Calculated properties

potassium hexafluorophosphate [I4/m, no. 87]
functional: r2SCAN0
theoretical VBM–CBM gap: 11.10 eV

Li2AgAs [P63/mmc]
functional: r2SCAN+rVV10
magnetization M: 0.00 μB per atom